First-principles data

PET-OMat-S (machine-learned potential) predicts that Sr2Cu3O5 (Cmmm) has a volume of the unit cell (20 atoms) of 271.6 Å³.